amorphous Ge22Sb31Se47 | r2SCAN+rVV10 (remark: a learned potential made the glass) | phonon heat capacity Cv(500 K) in the harmonic approximation 0.270 kJ/(kg K) | phonon heat capacity Cv(600 K) in the harmonic approximation 0.272 kJ/(kg K)
La6Ge3S14 (space group P3), electrons | r2SCAN + SOC | Seebeck coefficient at 300 K and a carrier concentration of 1e+18 cm⁻³ -538 μV K⁻¹ | Seebeck coefficient at 300 K and a carrier concentration of 1e+19 cm⁻³ -341 μV K⁻¹ | Seebeck coefficient at 300 K and a carrier concentration of 1e+20 cm⁻³ -158 μV K⁻¹ | Seebeck coefficient at 300 K and a carrier concentration of 1e+21 cm⁻³ -52 μV K⁻¹